Simulation summary

BaAu3Bi (space group C2/m) was studied in r2SCAN+rVV10, where its main component V_zz of the EFG tensor at Ba equals 6.30 ×10²¹ V/m², its EFG asymmetry parameter η at the Ba site equals 0.49, its absolute value of eQV_zz/h at the barium nucleus equals 36.0 MHz, its highest ν_NQR(Ba) equals 18.7 MHz, its main component V_zz of the EFG tensor at Bi equals -65.0 ×10²¹ V/m² and its EFG asymmetry parameter η at the Bi site equals 0.03. Within r²SCAN, Ca2V2O7 (space group No. 12) is found to have a specific heat capacity at constant volume c_V (T = 298 K) of 0.694 J g⁻¹ K⁻¹. A nitrogen-on-oxygen substitution in clinopyroxene ZnSiO3 (space group No. 15) (crystallographic site 8f, atomic coordinates (0.14, 0.47, 0.47)) was studied in r2SCAN with HSE06 band edges, where its free-to-bound emission linewidth at room temperature (electron capture in charge state 0) equals 0.79 eV. BaCa2Ru2O7 (011) (space group No. 36) was studied in r²SCAN, where its surface formation energy equals 1.06 J/m2. C16H20CoN14 (space group No. 2) was studied in r2SCAN+rVV10, where its net magnetization equals 0.078 T. Within r2SCAN+rVV10 and r2SCAN, Ag2Ga2Te3S (space group No. 5) is found to have a maximum e_31,f of 0.33 C/m² and a maximum harvesting FOM (e_31,f)²/(ε_0ε_r) of 1.1 GPa. Within r²SCAN, Ca2GdTaO6 (space group No. 7) is found to have an absolute value of eQV_zz/h at the tantalum nucleus of 693 MHz and a highest ν_NQR(Ta) of 141 MHz. Within r2SCAN with spin–orbit coupling, C26H24CdF2N8O10 (space group No. 2) is found to have a r2SCAN gap with SOC of 3.31 eV. Experimentally, NaClO3 (P213) has a refractive index of 1.515. NaClO3 (space group P213) was studied in PBEsol (remark: of the electrons alone, at long wavelengths), where its n equals 1.55 and its refractive index anisotropy (Δn) equals 0.000. Within r2SCAN+rVV10, FeTaTe3 (space group No. 11) is found to have a size of the spin moment per iron atom with spin-orbit interaction included of 2.78 μ_B and a size of the spin moment per tantalum atom with spin-orbit interaction included of 0.33 μ_B. Within HSE06, SbOSe (space group No. 5) is found to have a calculated band gap of 1.48 eV. CaCu3Ga2Sb2O12 (space group No. 201) was studied in r2SCAN+U, where its enthalpy of formation equals -1.75 eV/atom. Within r²SCAN, Ti4In3 (space group P63/m) is found to have a V/N of 19.2 Å³/atom. Within PET-OMat-S (machine-learned potential), Pt2GeSn (space group No. 43) is found to have a G_H of 39.10 GPa, a VRH-averaged elastic modulus E of 106.0 GPa, a highest Gamma-point phonon wavenumber of the calculated cell of 208.0 cm^-1, an energy relative to the ordered Pmmn structure of 5.613 meV per atom, a VRH Poisson's ratio of 0.355 and a polycrystalline longitudinal sound velocity of 3.712 km/s. C13H11BrN2O (space group No. 2) was studied in r2SCAN+rVV10, where its energy above the convex hull equals 266 meV per atom, its atomization energy per atom equals 5.05 eV/atom and its ρ equals 1.75 g/cm^3. Within r²SCAN, GdV (space group No. 12) (remark: the magnetic order is undecided) is found to have a maximum local magnetic moment of 7.65 μ_B, a net magnetization of 1.94 T and an absolute spin polarisation at the Fermi level of 10 %.